Simulation summary

When IrLi2Si3 (space group P6_3/mmc) is calculated with r²SCAN+rVV10, the largest principal value of the plasma frequency tensor is 4.57 eV and the plasma frequency spread Δωp (max − min) is 0.65 eV.